Fe<sub>4</sub>HfMo (F-43m, cubic) / r2SCAN / free-carrier plasma energy without interband screening 3.11 eV / lowest plasmon energy 9.20 eV / plasmonic quality factor −ε<sub>1</sub>/ε<sub>2</sub> at 633 nm 0.07 / solar-weighted absorptance of an optically thick sample 38 % / visible light transmission (VLT) through a 10 nm film 15 % / mean interband ε″ (800–2500 nm) 48
B<sub>4</sub>Co<sub>4</sub>U (P4<sub>2</sub>/nmc, tetragonal) / r2SCAN / free-carrier plasma energy without interband screening 1.83 eV / lowest unscreened intraband plasma energy over electric-field directions 1.43 eV / lowest plasmon energy 18.80 eV / solar-weighted absorptance of an optically thick sample 45 % / visible light transmission (VLT) through a 10 nm film 19 % / hyperbolic bandwidth 0.00 eV